Computed values

Hg₂SeTe (space group I-42d, no. 122)
functional: DFT-r2SCAN
cell volume: 520.4 Å³
number of formula units Z: 4

AgCu₅ (space group P4/mmm, no. 123)
functional: SCAN+rVV10
cell volume: 73.15 Å³
number of atoms in the cell: 6

TiHfZr₂ (space group P4/mmm, no. 123)
functional: DFT-r2SCAN
unit cell volume (4 atoms): 86.56 Å³

In₃GaN₄ (space group P3m1, no. 156)
functional: DFT-PBEsol
conventional cell volume: 115.7 Å³
number of formula units Z: 1

LuInGa₂N₄ (space group P3m1, no. 156)
functional: DFT (LDA)
conventional cell volume: 106.3 Å³
number of formula units Z: 1

Ti₆WO₁₅ (space group P2₁/m, no. 11)
functional: r2SCAN+rVV10
volume of the unit cell: 504.7 Å³
number of atoms in the cell: 44

CoIn₃ (space group Pnma, no. 62)
functional: DFT-r2SCAN
volume of the unit cell: 316.5 Å³
number of atoms in the cell: 16

Ba₃LaMo₃O₁₂ (space group P-1, no. 2)
functional: r2SCAN+U
cell volume: 527.8 Å³
number of atoms in the cell: 38
volume per atom: 13.89 Å³

Ti2WC2Si (space group P-6m2)
functional: DFT-r2SCAN
cell volume V: 142.8 Å³
number of formula units Z: 2
volume per atom: 11.90 Å³

ZrNbO₄ (space group R-3m, no. 166)
functional: DFT-r2SCAN
cell volume (hexagonal axes): 191.5 Å³
number of formula units Z: 3

YMg₆Ag₄ (space group P-6m2, no. 187)
functional: DFT-r2SCAN
unit cell volume: 229.6 Å³
number of atoms in the cell: 11

In₂Zn₂O₅ (space group P-3m1, no. 164)
functional: r2SCAN+rVV10
volume of the conventional unit cell: 105.9 Å³
number of atoms in the cell: 9

BaCu₃Sb₂ (space group C2/m, no. 12)
functional: DFT-r2SCAN
cell volume V (24 atoms): 538.1 Å³
volume per atom: 22.42 Å³

Ga₂AlP₂Sb (space group P3m1, no. 156)
functional: PET-OMAD-S (machine-learned potential)
unit-cell volume (Z = 1): 136.5 Å³

V2Mo2O11 (space group C2/m)
functional: r2SCAN+rVV10
unit-cell volume (30 atoms): 396.6 Å³

Au₂ZnSiTe₄ (space group I-4, no. 82)
functional: r2SCAN+rVV10
conventional cell volume: 459.4 Å³
number of atoms in the cell: 16

CaInLaGa (space group F-43m)
functional: DFT-PBEsol
cell volume V (16 atoms): 428.1 Å³

CsK₂In₂I₅ (space group C2/m, no. 12)
functional: DFT-PBEsol
volume of the unit cell: 879.5 Å³
number of atoms in the cell: 20

AgPtAuO2 (space group C2/m)
functional: DFT-r2SCAN
volume of the unit cell: 2170 Å³
number of atoms in the cell: 160

SnGeO₄ (space group Immm, no. 71)
functional: DFT-PBE
cell volume: 536.6 Å³
number of atoms in the cell: 48

W₂Al (space group I4/mcm, no. 140)
functional: DFT-PBEsol
cell volume: 181.4 Å³
number of atoms in the cell: 12
volume per atom: 15.11 Å³

Sr2RuBO6 (space group Fm-3m)
functional: DFT-HSE06
remark: not the ground state
conventional cell volume (Z = 4): 408.8 Å³

La₃SnSe₃ (space group P4/nmm, no. 129)
functional: r2SCAN+rVV10
cell volume: 398.4 Å³
number of formula units Z: 2

NiIn36Te17Se18 (space group P3m1)
functional: r2SCAN+rVV10
cell volume V: 2298 Å³
number of atoms in the cell: 72